r2SCAN with spin–orbit coupling run on triclinic Sr2As6O11 (P1, No. 1), electrons as charge carriers finished: S (300 K, doping 1e+18 cm⁻³) = -643 μV K⁻¹, S (300 K, doping 1e+19 cm⁻³) = -445 μV K⁻¹, S (300 K, doping 1e+20 cm⁻³) = -250 μV K⁻¹, S (300 K, doping 1e+21 cm⁻³) = -75 μV K⁻¹
HSE06 with spin–orbit coupling run on triclinic CsSb2S4 (P-1, No. 2), electrons as charge carriers finished: S (300 K, doping 1e+18 cm⁻³) = -480 μV K⁻¹, S (300 K, doping 1e+19 cm⁻³) = -285 μV K⁻¹, S (300 K, doping 1e+20 cm⁻³) = -111 μV K⁻¹, S (300 K, doping 1e+21 cm⁻³) = -18 μV K⁻¹
r2SCAN with spin–orbit coupling run on trigonal Bi4SiSe7 (P-3m1, No. 164), electrons as charge carriers (remark: The undoped crystal's own electrons and holes change the coefficient by 10 μV/K or more up to 10¹⁸ per cm³ at 300 K, up to 10¹⁹ at 600 K and up to 10²⁰ at 900 K, and the second set's often at heavier doping and lower temperature too. Those values hang on the gap, and on giving electrons and holes the same relaxation time. r2SCAN usually makes a gap too narrow. HSE06 gives these bands a gap of 0.22 eV) finished: S (300 K, doping 1e+18 cm⁻³) = -159 μV K⁻¹, S (300 K, doping 1e+19 cm⁻³) = -115 μV K⁻¹, S (300 K, doping 1e+20 cm⁻³) = -44 μV K⁻¹
r2SCAN with spin–orbit coupling run on orthorhombic MgTa2S4 (Imm2, No. 44), hole carriers (remark: The undoped crystal's own electrons and holes change the coefficient by 10 μV/K or more up to 10¹⁸ per cm³ at 300 K, up to 10¹⁹ at 600 K and up to 10²⁰ at 900 K, and the second set's often at heavier doping and lower temperature too. Those values, of which some even have their sign reversed, hang on the gap, and on giving electrons and holes the same relaxation time. r2SCAN usually makes a gap too narrow. HSE06 gives these bands a gap of 0.48 eV) finished: S (300 K, doping 1e+18 cm⁻³) = 394 μV K⁻¹, S (300 K, doping 1e+19 cm⁻³) = 235 μV K⁻¹, S (300 K, doping 1e+20 cm⁻³) = 84 μV K⁻¹, S (300 K, doping 1e+21 cm⁻³) = 32 μV K⁻¹
r2SCAN with spin–orbit coupling run on monoclinic Zr(AsO4)F (C2/m, No. 12), electrons as charge carriers finished: S (300 K, doping 1e+18 cm⁻³) = -651 μV K⁻¹, S (300 K, doping 1e+19 cm⁻³) = -456 μV K⁻¹, S (300 K, doping 1e+20 cm⁻³) = -278 μV K⁻¹, S (300 K, doping 1e+21 cm⁻³) = -128 μV K⁻¹